## As3 Au3 La2 [No. 193]
r2SCAN+rVV10 results
mean atomic volume: 25.5 Å³/atom

## Al4 La1 Rh1 Si2 [No. 107]
r²SCAN results
mean atomic volume: 18.3 Å³/atom